DFT results

AlNbPt2 (P4/mmm, No. 123) | PET-OMAD-S (machine-learned potential) | volume of the unit cell (4 atoms): 59.85 Å³
HfNbC2 (R-3m) | PET-OMat-S (machine-learned potential) | volume of the conventional unit cell (hexagonal axes, Z = 3): 143.1 Å³ | volume per atom: 11.92 Å³